Simulation summary

At the DFT (r2SCAN) level, Cu11Sb3 co-doped with Au (11 of 22 Cu sites) and Pb (3 of 6 Sb sites) (remark: it fails the test of stability) shows an excess volume relative to the pure elements of -1.74 %, a ΔfH of 0.0374 eV/atom and an energy above the convex hull of competing phases of 0.094 eV/atom. According to DFT (r2SCAN), solid Pd5In3 has an excess volume relative to the pure elements of -12.8 %, a ΔfH of -454.4 kJ/mol, an energy above the convex hull of competing phases of -10.4 kJ/mol, a Young's modulus of elasticity of 100 GPa, a bulk modulus (K) of 143 GPa and a G of 36 GPa. At the DFT (r2SCAN) level, solid PdPb2 shows an excess volume relative to the pure elements of -8.22 %, a ΔfH of -64.2 kJ/mol and an energy above the convex hull of competing phases of -17.7 kJ/mol. At the DFT (r2SCAN) level, solid CuSn shows an excess volume relative to the pure elements of -4.72 %, a ΔfH of -10.00 kJ/mol, an energy above the convex hull of competing phases of -3.20 kJ/mol, a Young's modulus of elasticity of 108.300 GPa, a bulk modulus (K) of 89.5 GPa and a G of 41.7 GPa.